First-principles data

## AlAuSr2 in R3m, rhombohedral
DFT (r2SCAN) results
unit cell volume (hexagonal axes): 431.4 Å³
number of atoms in the cell: 12
volume per atom: 35.95 Å³

## B3AsO6 in Cc, monoclinic
DFT (r2SCAN) results
unit cell volume (40 atoms): 590.0 Å³

## zincblende HgSe
DFT (r2SCAN) results
unit cell volume (Z = 4): 237.5 Å³
volume per atom: 29.69 Å³

## RhNiFe4 in P3m1, trigonal
DFT (r2SCAN) results
unit cell volume (Z = 1): 73.74 Å³

## BeIr3MoSi2 in Pnma, orthorhombic
DFT (PBEsol) results
unit cell volume: 354.5 Å³
number of formula units Z: 4

## SrZrO3 in P4/mbm
rigid-ion Morse (force field) results
unit cell volume: 141.2 Å³
number of atoms in the cell: 10

## IrW3Ti4Si8 in Pm, monoclinic
DFT (PBEsol) results
unit cell volume: 225.9 Å³
number of atoms in the cell: 16
volume per atom: 14.12 Å³

## NaK2Cs3Sb2 in Pmc2_1, orthorhombic
DFT (PBE) results
unit cell volume: 769.8 Å³
number of formula units Z: 2
volume per atom: 48.11 Å³

## IrCa2SiCl in R3m, rhombohedral
r2SCAN+rVV10 results
unit cell volume (hexagonal axes): 339.6 Å³
number of formula units Z: 3
volume per atom: 22.64 Å³

## Zn2HgCdTe4 in P3m1, trigonal
DFT (PBEsol) results
unit cell volume: 248.4 Å³
number of formula units Z: 1

## RbLiSnBr6 in P312
DFT (r2SCAN) results
unit cell volume: 320.1 Å³
number of atoms in the cell: 9

## In2Ga3AlP6 in Cm
DFT-LDA results
unit cell volume (Z = 2): 470.3 Å³

## ZrAsTe in Immm, orthorhombic
DFT (r2SCAN) results
unit cell volume: 289.6 Å³
number of formula units Z: 4
volume per atom: 24.13 Å³

## ordered Sn0.25Ge0.75 in P3m1, trigonal
vdW-DF-cx results
unit cell volume (4 atoms): 106.8 Å³

## Sc2HOS in P3m1
DFT (r2SCAN) results
unit cell volume (Z = 1): 65.90 Å³

## SrBi7Te2 in R-3m
DFT (r2SCAN) results
unit cell volume (hexagonal axes): 1058 Å³
number of atoms in the cell: 30
volume per atom: 35.27 Å³

## AlGa2InO6 in Cm, monoclinic
DFT (PBE) results
unit cell volume: 232.0 Å³
number of atoms in the cell: 20

## La2CoZnIn in P4/mmm
DFT (r2SCAN) results
unit cell volume: 128.0 Å³
number of formula units Z: 1

## Ta3Ru2 in P4/nmm
DFT (r2SCAN) results
unit cell volume: 642.8 Å³
number of formula units Z: 8

## BiTh2PTe2 in P-4m2, tetragonal
DFT (PBEsol) results
unit cell volume (6 atoms): 166.1 Å³

## AgIrO3 in Cmcm
DFT (r2SCAN) results
unit cell volume (Z = 4): 235.8 Å³
volume per atom: 11.79 Å³

## Rb2RhF6 in P-3m1
DFT (r2SCAN) results
unit cell volume: 144.8 Å³
number of formula units Z: 1
volume per atom: 16.08 Å³

## CaTl2I4 in C2/m
DFT (PBEsol) results
remark: doubtful: the cell's symmetry or starting geometry may have kept it from a lower structure
unit cell volume (14 atoms): 565.5 Å³

## In2SrP2 in P2_1/m, monoclinic
r2SCAN+rVV10 results
unit cell volume: 515.0 Å³
number of formula units Z: 4